DFT results

r²SCAN predicts that Hf2CS MAX phase has a resistivity times mean free path along worst axis of 45.3 ×10⁻¹⁶ Ω m².
r2SCAN+U+rVV10 predicts that orthorhombic Ga2VO4 in No. 74 has a formation energy of -2.18 eV per atom.
r²SCAN gives tetragonal Ni5Pt4Cu4 in No. 87 a plasma frequency of 4.09 eV, a rms Fermi velocity of 2.93 ×10⁵ m/s, a resistivity times mean free path of 12.7 ×10⁻¹⁶ Ω m², a lowest plasma frequency of 3.96 eV, a highest plasma frequency of 4.15 eV and a resistivity times mean free path along best axis of 12.5 ×10⁻¹⁶ Ω m².
HSE gives PdAlF6 in P-1 a calculated band gap of 2.92 eV.
r²SCAN gives hexagonal Mg2Ir12Si7 in No. 174 an absorption of a small sphere in water (400 to 700 nm) of 12 μm²/μm³ and an absorption of a small sphere in water (700 to 1350 nm) of 3.8 μm²/μm³.
r²SCAN predicts that orthorhombic LiDyO2 in No. 62 has a highest phonon frequency of 708 cm-1, a highest longitudinal phonon frequency at gamma of 708 cm-1, a mean phonon frequency of 338 cm-1, a Debye temperature of the mean phonon frequency of 648 K, a widest phonon gap of 0 cm-1 and a zero point energy of 62.8 meV/atom.
PBE0 predicts that a vacant germanium site in rutile GeO2 in No. 136 (remark: v_Ge can rearrange into a lower defect) has a transition level above valence band (-2/-3) of 2.23 eV.
r²SCAN gives rhombohedral BiGaO3 in No. 161 (at a temperature of 300 K) a frequency below which heat is carried in 100 nm grains (50%) of 56 cm-1 and a frequency below which heat is carried in 100 nm grains (90%) of 247 cm-1.
r2SCAN+rVV10 gives monoclinic Ba4RhI2Cl in No. 10 an absorption of a small sphere in water (400 to 700 nm) of 17 μm²/μm³ and an absorption of a small sphere in water (700 to 1350 nm) of 12 μm²/μm³.
r²SCAN predicts that tetragonal Cs2AsOF5 in No. 107 has a volume of 20.4 Å³ per atom.
r²SCAN gives ternary skutterudite Co2Ge3Te3 a mean Bader charge (Co) of -0.10 e, a mean Bader charge (Ge) of 0.28 e and a mean Bader charge (Te) of -0.22 e.
r²SCAN predicts that a chemically disordered alloy of Cu2Cd0.75Zn0.25GeSe4 in No. 121 has a volume of 22.8 Å³ per atom.
GGA-PBEsol predicts that tetragonal Hf6VCrMn8 in No. 139 (fixed Ti6VCrMn8 cell) has a transverse speed of sound in a polycrystal of 2.807 km/s and an elastic Debye temperature of 407.7 K.
r²SCAN predicts that Ti-site W at the interface of TiSi2(311) (C54 structure) with silicon (111) (1.3×10¹⁴/cm²) (remark: a nearly equal site gives another shift; an idealized interface; this method failed its lab check) has an electron barrier of 0.27 eV and a hole barrier of 0.51 eV.
r2SCAN+U gives orthorhombic MgFeO3 in No. 62 a field gradient Vzz (Mg) of -1.41 ×10²¹ V/m², a field gradient's asymmetry (Mg) of 0.86, a quadrupole coupling size (Mg) of 6.77 MHz, a highest NQR line (Mg) of 1.83 MHz, a field gradient Vzz (Fe) of 1.44 ×10²¹ V/m² and a field gradient's asymmetry (Fe) of 0.61.
r²SCAN predicts that BaBeO2 in R-3c has a density of 4.85 g/cm³, an energy above competing phases of 7 meV/atom and a cohesive energy of 5.77 eV/atom.
r2SCAN+rVV10 gives monoclinic Sr3Au4Bi2 in No. 12 an elastic constant (C46) of 0.6 GPa.
r²SCAN predicts that hexagonal FeAs in No. 194 has a resistivity times mean free path along worst axis of 29.5 ×10⁻¹⁶ Ω m².
r²SCAN predicts that monoclinic BaLa3Au4 in No. 6 has a permittivity at 633 nm (ε1) of -7.0 and a permittivity at 633 nm (ε2) of 12.
r²SCAN gives tetragonal Ti2MoSi2 in No. 127 a quadrupole coupling size (Mo) of 1.58 MHz, a highest NQR line (Mo) of 0.475 MHz, a field gradient Vzz (Si) of -1.90 ×10²¹ V/m² and a field gradient's asymmetry (Si) of 0.63.
r2SCAN with HSE06 band edges gives a hydrogen interstitial defect in orthorhombic Ga4SnO7 in No. 31 (Δμ at the growth limit of lowest defect ΔHf) a formation energy with Fermi level in mid gap of 0.45 eV.
HSE06+BSE gives the (100) surface of CuBiS2 in Fdd2 (3.8 Å film) a binding energy of the lowest direct exciton of 0.775 eV and an energy of the lowest bright exciton of 1.518 eV.
r²SCAN gives B-type Tb2Si2O7 (remark: 4f levels left out) a calculated least direct gap of 5.52 eV.
r2SCAN+rVV10 gives AlCrSe3 in Cmc21 an energy above hull of 18 meV/atom, a cohesive energy of 4.04 eV/atom and a density of 4.68 g/cm³.